* RhGa4Al [I4/mcm]: DFT (r2SCAN) ε″ (interband, 3 eV) 20, ε″ (interband, 5 eV) 8.7